Crystal, Symmetry, Case, Method, Remark, Result, experiment
InSnZrOx glass (In:Sn:Zr = 77:18:5), -, -, r2SCAN+rVV10, a learned potential made the glass, harmonic heat capacity at 500 K 0.423 J/g·K; harmonic heat capacity at 600 K 0.435 J/g·K, -
ZrPt3/Ge (110), -, -, DFT-r2SCAN, -, interfacial energy per unit area (γ_int) 0.61 J m-2, -
AsBiY3, Pnma, -, r2SCAN+rVV10, -, Y-4d N(E_F) per eV per Y atom 0.95; Bi-6s N(E_F) per eV per Bi atom 0.008; Bi-6p N(E_F) per eV per Bi atom 0.048; As-4s N(E_F) per eV per As atom 0.010; As-4p N(E_F) per eV per As atom 0.060, -
olivine FePO4, Pnma, -, r2SCAN+U, -, Pugh's ratio B/G 1.15; longitudinal sound velocity v_L 6.00 km/s; transverse elastic wave velocity v_t 3.81 km/s; mean acoustic wave velocity 4.19 km/s; Debye temperature (Θ_D) 553 K; minimum lattice thermal conductivity 1.5 W/m-K, -
In2Te3Ti, P2_1/m, -, DFT (LDA), -, computed bandgap 0.0 eV, -
Ba11P10, I4/mmm, -, DFT-HSE06, -, computed bandgap 0.1 eV, -
Bi2NiO6, P42/mnm, -, a test of r2SCAN+U's magnetic order (no splitting calculated), not an altermagnet, HSE06 mean altermagnetic band splitting 0.000 eV, -
(001) NbPtSi surface, Pnma, terminated by Nb over Si, DFT-r2SCAN, -, surface energy σ 2.3 J m-2, -
orthorhombic Ru2Si (010) grown on chalcopyrite CuBS2 (101), -, -, r2SCAN+rVV10, this method failed a lab check: work of separation, ideal work of separation (W_sep) 1.95 J m-2, -
BiCaSr, P4/nmm, -, r2SCAN+rVV10, -, real part of the dielectric function at 633 nm 10; imaginary part of the relative permittivity at 633 nm 6.7, -
Cl8HgMn2Pb, P2/m, -, r2SCAN+U+rVV10, -, density-of-states mass of conduction electrons 1.1 m₀; N_C (300 K) 2.8e+19 cm^-3; energy of the next same-spin conduction band above the lowest conduction band 0.16 eV; hole mass 2.3 m₀; hole density-of-states effective mass 3.3 m₀; effective valence band density of states (300 K) 1.5e+20 cm^-3, -
V2O3, P1, -, r2SCAN+U, -, "band-gap shift per unit pressure -1.5 meV/GPa; computed hydrostatic deformation potential of the gap (dE_g/dlnV) 0.32 eV; normalized volume derivative of the magnetic moment, (V/M)(dM/dV) 0.31; bulk modulus (K) 216 GPa", "V2O3 (α-Al2O3 type (trigonal), R-3c): bulk modulus = 170.4 GPa (single crystal, 298 K, adiabatic, Hill average, ultrasonic pulse)"
InO4V2, I4_1/amd, -, r2SCAN+U, -, maximum altermagnetic spin splitting 0.32 eV; average AM spin splitting 0.060 eV; energy of the lowest non-altermagnetic order relative to the lowest altermagnetic order 5.6 meV per magnetic atom, -
GdH6NaRb2, Fm-3m, -, "r2SCAN+U ΔSCF, scaled to measurement", -, estimated position of the lowest-energy 4f–5d absorption of trivalent cerium 2.10 eV, -
CaTi2O4-type Al2MgO4, -, temp. 600 K, DFT-r2SCAN, -, third-order force as a percentage of the second-order force for classical thermal displacements 15; four-phonon percentage of the total scattering rate of heat-carrying phonons 13; percentage contribution of tunneling to thermal conductivity 17, -
Ca3FeN3, Cmcm, -, DFT-r2SCAN, "Some of its fitted couplings may be false, so none of these values can be relied on", average spin moment m_s per Fe site including the moments it induces 3 μB, -
C24H32N4O6, P-1, -, r2SCAN+rVV10 shifted to the HSE06 gap, -, optical absorption edge at 1 μm⁻¹ (direct transitions only) 4.95 eV; computed absorption threshold measured from the band-gap energy 0.63 eV; optical absorption edge at 10 μm⁻¹ (direct transitions only) 5.05 eV; direct contribution to the absorption coefficient at 589 nm 0.00 per μm; ideal PCE at 0.5 μm absorber thickness (direct transitions only) 0.0 %, -
Ba2NO4SrV, P2_1/c, -, DFT-r2SCAN, -, calculated density 5.46 g/cm^3; E_hull (compound itself excluded from the hull) 23 meV atom⁻¹; E_coh 5.66 eV/atom, -
Cs3F6W, P4/mnc, -, r2SCAN+U, -, formation energy relative to the convex hull 11 meV atom⁻¹; calculated density 5.17 g/cm^3, -
orthorhombic antiperovskite Sr3SiO (010)/orthorhombic MgSiN2 (010) heterojunction, -, -, r2SCAN+rVV10 with HSE06 band edges, -, hole barrier from Sr3SiO into MgSiN2 3.19 eV; electron barrier from MgSiN2 into Sr3SiO -1.71 eV, -
GaInS4Sr, P4/nbm, -, DFT-PBEsol, -, "lowest zone-centre optic mode frequency (negative when imaginary) 52.18 1/cm; average electronic part of the relative permittivity 5.859; n_avg (long-wavelength limit, mean over directions) 2.421; birefringence (n_e − n_o) 0.318", -
As2CaCoNi, I-4m2, -, DFT-r2SCAN, -, L* value 75; CIELAB red-green coordinate a* 1; CIE b* 8; chroma C* 8, -
W3Mo2, Fmmm, -0.75% uniaxial strain along [001], SevenNet-l3i5 (machine-learned potential), -, atomic volume 16 Å^3/atom, -
Cd4AsP3, P21, -, DFT-HSE06, -, computed direct band gap 1.20 eV, -
O6TiV2, Amm2, -, r2SCAN+U, without LO-TO splitting, highest phonon wavenumber at q = 0 (without LO–TO splitting) 822 1/cm, -
NiTa2W, P4/mmm, -, DFT-r2SCAN, -, calculated density 16.07 g/cm^3; average nearest-neighbor distance 2.720 Å; a 3.216 Å; c-axis length 6.040 Å; average distance from the Ta site to its 14 nearest neighbors 2.910 Å, -
O6Ta2Zn, Imm2, -, DFT-HSE06, -, computed bandgap 4.5 eV, O6Ta2Zn (Pbcn): band gap = 4.36 eV
GdK3O7Si2, P6_3/mcm, -, DFT-r2SCAN, -, d_NN(Si–O) 1.62 Å; d_NN(Gd–O) 2.28 Å; d_NN(K–O) 2.76 Å, -
Co2FeSi, Fm-3m, -, DFT-r2SCAN, -, wavenumber shift per unit pressure of the highest-lying mode 3.0 cm-1/GPa; Grüneisen parameter of the highest-frequency mode 2.06; minimum mode Grüneisen parameter γ_min (ω ≥ 50 cm-1) 1.76; B_0 227 GPa, -
Bi3SbTe6, R-3m, conduction-band electrons, r2SCAN with spin–orbit coupling, "The undoped crystal's own electrons and holes change the coefficient by 10 μV/K or more up to 10¹⁹ per cm³ at 300 K, up to 10¹⁹ at 600 K and up to 10²⁰ at 900 K, and the second set's often at heavier doping and lower temperature too. Those values, of which some even have their sign reversed, hang on the gap, and on giving electrons and holes the same relaxation time. r2SCAN usually makes a gap too narrow. HSE06 gives these bands a gap of 0.12 eV", Seebeck coefficient α for a doping density of 1e+18/cm³ at 600 K 23 μV/K; Seebeck coefficient α for a doping density of 1e+19/cm³ at 600 K -33 μV/K; Seebeck coefficient α for a doping density of 1e+20/cm³ at 600 K -97 μV/K, -
MoRh6Pd, P4/mmm, -, DFT-r2SCAN, -, ε_2^inter(0.5 eV) 189; ε_2^inter(0.75 eV) 110; ε_2^inter(1 eV) 72; ε_2^inter(1.25 eV) 62; ε_2^inter(1.5 eV) 58; ε_2^inter(2 eV) 39, -
D019 Fe3Sn, P6_3/mmc, dilute-limit Cr incorporation, DFT-r2SCAN, it replaces Fe; with a chemical potential of 0.0 eV for the replaced atom, heat of solution with respect to the pure elemental solute 0.54 eV, -